{"compound": "ScBi₃Se₂Te₄", "space_group": "Imm2", "method": "r2SCAN", "cell volume V [Å³]": 620.7, "number of atoms in the cell": 20, "volume per atom [Å³]": 31.04}
{"compound": "Cu₃N", "space_group": "Pm-3m", "method": "HISS", "unit cell volume (4 atoms) [Å³]": 55.31, "volume per atom [Å³]": 13.83}